Q: What does r²SCAN give for Ti3O4F in Immm?
A: The reflectance difference between polarizations at 555 nm is 82 points.